Simulation summary

Ba₂CaWO₆ (space group C2/m) (at 300 K) was studied in r2SCAN meta-GGA, where its frequency ω at which the normalized cumulative κ_L reaches 50% equals 113 cm-1 and its frequency ω at which the normalized cumulative κ_L reaches 90% equals 372 cm-1. Mg3Hg2ZnTe6 (space group Cm) (on the lattice of Cd3Hg2ZnTe6) was studied in DFT (PBEsol), where its calculated minimum direct band gap equals 0.851 eV. CdMgSe₂ (space group Cmc2₁) was studied in r2SCAN meta-GGA, where its calculated minimum direct band gap equals 1.164 eV. Within r2SCAN meta-GGA, AgBS₄O₁₄ (space group P2₁/c) is found to have an effective electron mass at 5° to the ab-plane normal of 0.64 m_0, an electron m* at 5° relative to the a axis of 0.73 m_0 and an electron effective mass along b of 0.74 m_0. Mg₃Rh₃Ga₂B (space group P6̄2m) was studied in r2SCAN meta-GGA, where its unscreened Drude ħω_p equals 2.87 eV, its lowest of the three principal unscreened plasma energies equals 2.46 eV, its lowest plasmon energy equals 16.46 eV, its solar energy absorption of an opaque layer equals 43 %, its T_lum (film thickness 10 nm) equals 23 % and its spectral extent of optical hyperbolicity equals 0.00 eV. Ba₃Zr₂PbO₉ (space group P3̄m1) was studied in r2SCAN meta-GGA, where its lowest ω_opt(Γ) (< 0 if imaginary) equals 80.03 cm-1, its average electronic part of the relative permittivity equals 4.625, its n_avg (long-wavelength limit, mean over directions) equals 2.151 and its Δn (n_e − n_o) equals -0.002. RuIn₃ (space group P4₂/mnm) was studied in r2SCAN meta-GGA, where its calculated minimum direct band gap equals 0.77 eV. C₁₆H₈O₃ (space group P1̄) was studied in r²SCAN+rVV10, where its calculated minimum direct band gap equals 2.13 eV.